Zn3RhZr4 in P4/mmm; r2SCAN; Vzz(Rh): -6.34 ×10²¹ V/m²; asymmetry parameter of the electric field gradient at Rh: 0.00
MoDy2O6 in C2/c; r2SCAN; Vzz(Mo): 9.30 ×10²¹ V/m²; asymmetry parameter of the electric field gradient at Mo: 0.93; modulus of the molybdenum nuclear quadrupole coupling e²Qq/h: 4.95 MHz; Mo NQR frequency ν_NQR (highest line): 1.32 MHz